First-principles data

formula; symmetry; theory; result
LaFeO₃; R-3c; CHGNet 0.3.0 (machine-learned potential); unit-cell volume (hexagonal axes, Z = 6) 375.0 Å³
Ga₂AlP₃; P3m1; CHGNet 0.3.0 (machine-learned potential); "unit-cell volume 125.2 Å³; number of formula units Z 1; volume per atom 20.86 Å³"
Ba₃W₂O₉; C2/c; HSE06; "unit-cell volume 800.8 Å³; number of formula units Z 4"
FePdAs; P4/nmm; r²SCAN; unit-cell volume (Z = 2) 89.26 Å³
RbNiHfO₄; Imm2; PBE+U; "unit-cell volume 566.2 Å³; number of atoms in the cell 28"
SrCaAuSb; F-43m; LDA; "unit-cell volume (Z = 4) 420.1 Å³; volume per atom 26.26 Å³"
Ga5InAs6; P3m1; rSCAN; "unit-cell volume 285.4 Å³; number of atoms in the cell 12"
Ga₆Al₂As₇Sb; Cm; PBEsol; "unit-cell volume 757.1 Å³; number of formula units Z 2"